Simulation summary

[r2SCAN] Ge6 La2 Pd1 Pt1 [P4mm]: unit cell volume (Z = 1) = 203.0 Å³
[r2SCAN] F3 K2 Nb1 O2 [Pnma]: unit cell volume (32 atoms) = 514.2 Å³, volume per atom = 16.07 Å³
[rev-vdW-DF2] Ge1 Sc1 Te3 [P-31m]: unit cell volume = 308.5 Å³, number of formula units Z = 2
[r2SCAN] Ag2 Ge1 S2 Se2 Zn1 [C2]: unit cell volume = 368.8 Å³, number of atoms in the cell = 16
[PET-OMat-S+D3(BJ) (machine-learned potential)] Cu2AgTeS3Cl [Cm]: unit cell volume = 331.7 Å³, number of atoms in the cell = 16
[PBEsol] Cd3 Hg1 S3 Se1 [P3m1]: unit cell volume = 206.5 Å³, number of formula units Z = 1
[r2SCAN+rVV10] C6 Si1 Sn3 [R3m]: unit cell volume (hexagonal axes) = 399.1 Å³, number of formula units Z = 3
[PBEsol] Ca1 Ge6 Pt2 Sr1 [Amm2]: unit cell volume = 398.3 Å³, number of formula units Z = 2, volume per atom = 19.91 Å³
[PBE+U] O11 Ti2 Tl2 V2 [C2/m]: unit cell volume = 429.8 Å³, number of atoms in the cell = 34
[optB88-vdW] Y2Sc4InGaC2 [I4/mmm]: unit cell volume (20 atoms) = 400.5 Å³
[MACE-MPA-0 (machine-learned potential)] wurtzite GaN [P63mc]: unit cell volume (4 atoms) = 46.70 Å³
[PBE] ThCr2Si2-type BaZn2As2: unit cell volume = 234.6 Å³, number of atoms in the cell = 10